Within r2SCAN+rVV10, SrAuBi in P63/mmc is found to have a solar absorptivity of the opaque material of 52 %, a visible light transmission (VLT) through a 10 nm film of 17 %, a width of the photon-energy range with hyperbolic dispersion of 0.00 eV and an average interband contribution to Im(ε) in the 800–2500 nm range of 9.1.
Within r2SCAN meta-GGA, lanthanum magnesium titanate in C2/m is found to have a first-neighbor distance r(Ti–O) of 1.95 Å, a first-neighbor distance r(Mg–O) of 2.05 Å and a first-neighbor distance r(La–O) of 2.37 Å.
Within r2SCAN+rVV10 with HSE06 band edges, a film of ZnGeAs2(100) [I-42d] on GaAs(100) [F-43m], fit 2 (remark: not checked against measurements) is found to have a valence band offset (ZnGeAs2 relative to GaAs) of 0.10 eV and a conduction band offset (ZnGeAs2 relative to GaAs) of -0.19 eV.
Within r2SCAN+rVV10, AcN in P63mc is found to have a K0 of 81 GPa.
paraelectric SbSI in Pnma was studied in r2SCANh, where its formation energy equals -0.36 eV atom⁻¹. When SbSI (phase not stated) is measured, the formation enthalpy is -25.4 kcal/mol (vapour pressure measurement).
Within r2SCAN meta-GGA, Ta2La5O12 in C2/m is found to have a vibrational Helmholtz energy A_vib at 50 K of 55 meV per atom, a vibrational Helmholtz energy A_vib at 100 K of 53 meV per atom, a vibrational Helmholtz energy A_vib at 200 K of 41 meV per atom, a vibrational Helmholtz energy A_vib at 298 K of 22 meV per atom, a vibrational Helmholtz energy A_vib at 600 K of -77 meV per atom and a vibrational Helmholtz energy A_vib at 1000 K of -265 meV per atom.
Within r2SCAN meta-GGA, SrHOI in P6_3mc (-3% equibiaxial strain in (0001)) is found to have a lowest optical phonon frequency at Γ (imaginary shown as negative) of 31.64 cm-1, an average high-frequency dielectric constant of 3.359, a polarization-averaged long-wavelength refractive index of 1.833 and a birefringence (ne − no) of -0.013.
Within r2SCAN+rVV10, the CdP2(110) [Pna2_1]/LaCuOSe(101) [P4/nmm] interface is found to have a work of interfacial separation of 0.701 J m⁻², a shortest film–substrate distance of 2.24 Å and a dipole-induced potential shift at the interface of 0.214 eV.
ordered Sr0.5Ca0.5Mg2ZnSn in Amm2 was studied in r2SCAN+D3(BJ) (remark: doubtful: it includes the strain energy of another functional's geometry), where its formation energy equals -0.36 eV atom⁻¹.
Fe3Ta2Zr in P4/mmm (+2.4% equibiaxial strain in (001)) was studied in LDA (VWN), where its computed Eg equals 0.00 eV.
Within r2SCAN+rVV10, the (001) facet of In2CuKSe4 in Cmcm is found to have a VBM depth below vacuum of 5.20 eV.
magnesium boronitride in P6_3/m was studied in r2SCAN meta-GGA, where its electron DOS effective mass equals 0.33 m_0, its effective conduction band density of states (300 K) equals 4.8e+18 cm^-3, its energy offset of the second conduction band from the first equals 1.43 eV, its mh equals 2.2 m_0, its m*_DOS,h equals 5.4 m_0 and its effective density of states in the valence band at 300 K equals 3.1e+20 cm^-3.
Within r2SCAN meta-GGA, Sn2GaPd4 in P1 is found to have an avg. Bader vol. (Pd) of 17.9 Å^3, an avg. Bader vol. (Ga) of 12.7 Å^3 and an avg. Bader vol. (Sn) of 18.1 Å^3.
Ru5VSc2B2 in P4/mbm was studied in r2SCAN meta-GGA, where its elastic constant C11 equals 374 GPa, its elastic constant C12 equals 195 GPa, its elastic constant C13 equals 144 GPa, its elastic constant C33 equals 439 GPa, its elastic constant C44 equals 109 GPa and its elastic constant C66 equals 123 GPa.
ScLaSb in P4/nmm was studied in r2SCAN+rVV10, where its 5d-projected electron count per La site in the occupied bands equals 2.3, its La 5d-band center vs. EF (occupied states) equals -1.86 eV, its 4f-projected electron count per La site in the occupied bands equals 0.1, its La 4f-band center vs. EF (occupied states) equals -1.64 eV, its 3d-projected electron count per Sc site in the occupied bands equals 1.9 and its Sc 3d-band center vs. EF (occupied states) equals -1.23 eV.
Within r2SCAN meta-GGA, NiRu2Y3 in P4/mmm is found to have a near-Fermi-level density of states (DOS, window half-width ≈ 0.2 eV) of 0.371 states/eV per atom.